{"compound": "BN", "space_group": "F-43m", "method": "LDA", "conventional cell volume [Å³]": 46.00, "number of atoms in the cell": 8}
{"compound": "tetragonal TaNi", "space_group": "P4/nmm, tetragonal", "method": "MS-B86bl", "conventional cell volume (Z = 2) [Å³]": 56.64, "volume per atom [Å³]": 14.16}
{"compound": "trigonal Ge2Si5C", "space_group": "P3m1, trigonal", "method": "GFN1-xTB (tight binding)", "conventional cell volume [Å³]": 158.2, "number of atoms in the cell": 8}
{"compound": "Fe4SeS5", "space_group": "C2", "method": "r2SCAN", "conventional cell volume [Å³]": 281.8, "number of formula units Z": 2, "volume per atom [Å³]": 14.09}
{"compound": "AlNbO4", "space_group": "I41md", "method": "r2SCAN", "conventional cell volume (24 atoms) [Å³]": 247.5}
{"compound": "rhombohedral NaYF4", "space_group": "R-3m, rhombohedral", "method": "PBE", "conventional cell volume (hexagonal axes) [Å³]": 258.8, "number of atoms in the cell": 18}
{"compound": "cubic Li2CuGe", "space_group": "F-43m, cubic", "method": "LDA", "conventional cell volume (Z = 4) [Å³]": 193.5}
{"compound": "rhombohedral KIrTe2", "space_group": "R-3m, rhombohedral", "method": "MACE-MPA-0 (machine-learned potential)", "conventional cell volume (hexagonal axes, Z = 3) [Å³]": 343.4}
{"compound": "B19 TiPt", "space_group": "Pmma, orthorhombic", "method": "r2SCAN", "conventional cell volume [Å³]": 62.24, "number of atoms in the cell": 4}
{"compound": "orthorhombic SrY2ZnO5", "space_group": "Imm2, orthorhombic", "method": "r2SCAN", "conventional cell volume (18 atoms) [Å³]": 243.9}
{"compound": "cubic NbRuAs", "space_group": "F-43m, cubic", "method": "PET-MAD-S 1.6 (machine-learned potential)", "conventional cell volume (12 atoms) [Å³]": 211.2}
{"compound": "orthorhombic Ag2Ge4O9", "space_group": "Pca2_1, orthorhombic", "method": "HISS", "conventional cell volume [Å³]": 746.8, "number of atoms in the cell": 60, "volume per atom [Å³]": 12.45}
{"compound": "In2Al5P7", "space_group": "R3m", "method": "GFN1-xTB (tight binding)", "conventional cell volume (hexagonal axes, 42 atoms) [Å³]": 960.0}
{"compound": "cubic Mg3Er", "space_group": "Fm-3m, cubic", "method": "SevenNet-0 (machine-learned potential)", "conventional cell volume (Z = 4) [Å³]": 387.5}
{"compound": "monoclinic Sc4Ga3AlN8", "space_group": "Cm, monoclinic", "method": "WC", "conventional cell volume [Å³]": 328.8, "number of atoms in the cell": 32, "volume per atom [Å³]": 10.27}
{"compound": "triclinic Ag2CdSiSeTe3", "space_group": "P1, triclinic", "method": "PET-OMAD-S (machine-learned potential)", "conventional cell volume (16 atoms) [Å³]": 467.0}
{"compound": "NiSi", "space_group": "Pmmn", "method": "PBEsol", "conventional cell volume (4 atoms) [Å³]": 45.23}
{"compound": "4H-C", "method": "RPBE", "conventional cell volume [Å³]": 46.31, "number of atoms in the cell": 8, "volume per atom [Å³]": 5.788}
{"compound": "monoclinic Pt5Ge", "space_group": "C2/m, monoclinic", "method": "PBEsol", "conventional cell volume [Å³]": 361.3, "number of atoms in the cell": 24}
{"compound": "monoclinic Zn3AsCl3", "space_group": "Pm, monoclinic", "method": "r2SCAN", "conventional cell volume (Z = 1) [Å³]": 177.6}
{"compound": "trigonal ordered SnTe0.25S1.75", "space_group": "P3m1, trigonal", "method": "r2SCAN+D3(BJ)", "conventional cell volume [Å³]": 293.8, "number of atoms in the cell": 12}
{"compound": "monoclinic HfW3C4", "space_group": "C2/m, monoclinic", "method": "r2SCAN", "conventional cell volume (16 atoms) [Å³]": 173.8}
{"compound": "NiAl6", "space_group": "Cmcm", "method": "r2SCAN", "conventional cell volume (Z = 4) [Å³]": 419.7}
{"compound": "tetragonal FeIn3", "space_group": "P4_2/mnm, tetragonal", "method": "SevenNet-0 (machine-learned potential)", "remark": "doubtful: it relaxed to a cell whose proportions differ from the given one's by over 8%", "conventional cell volume (16 atoms) [Å³]": 343.3}